Al1 B1 Ba1 F2 O3 in No. 190, O on the F site (O_F) by r²SCAN with HSE06 band edges -> transition level above valence band (+1/0) 1.69 eV, transition level below conduction band (+1/0) 6.61 eV, transition level above valence band (0/-1) 2.91 eV, transition level below conduction band (0/-1) 5.39 eV
monoclinic HfO₂ in No. 14, complex formed by a C dopant on an O site and a F dopant on an O site (C_O–F_O) by DFT-HSE06 (remark: at or just beyond a band edge in HSE06) -> transition level above valence band (-1/-2) 5.80 eV, transition level below conduction band (-1/-2) -0.11 eV
Al1 Ga1 S4 Sr1 in No. 125, Ga-site vacancy (V_Ga) by r²SCAN with HSE06 band edges (remark: further charges may be stable) -> transition level above valence band (+3/+1) 0.49 eV, transition level below conduction band (+3/+1) 3.25 eV, transition level above valence band (+1/-1) 1.76 eV, transition level below conduction band (+1/-1) 1.98 eV, transition level above valence band (-2/-3) 2.63 eV, transition level below conduction band (-2/-3) 1.11 eV
cubic Sc2O3 in Ia-3, Sc vacancy by DFT-HSE06 -> transition level above valence band (0/-3) 1.77 eV, transition level below conduction band (0/-3) 3.92 eV
As1 Cd1 Ga1 S1 in No. 160, interstitial H atom (Hᵢ) by DFT-HSE06 -> transition level above valence band (+1/0) 1.39 eV, transition level below conduction band (+1/0) 0.00 eV
alpha-GaN, complex formed by a Ca dopant on a Ga site and an In dopant on a Ga site (Ca_Ga–In_Ga) by DFT-HSE06 -> transition level above valence band (+1/0) 0.07 eV, transition level below conduction band (+1/0) 3.12 eV, transition level above valence band (0/-1) 0.52 eV, transition level below conduction band (0/-1) 2.68 eV
Ca2Zr3O8 in C2/m, Ca on Zr's site, site 2a at 0 0 0 by r²SCAN with HSE06 band edges (remark: further charges may be stable) -> transition level above valence band (-1/-2) 1.39 eV, transition level below conduction band (-1/-2) 4.00 eV
β-Si₃N₄ in No. 176, complex formed by a Ge dopant on a Si site and a P dopant on a Si site (Ge_Si–P_Si) by DFT-HSE06 -> transition level above valence band (+1/-1) 3.96 eV, transition level below conduction band (+1/-1) 1.81 eV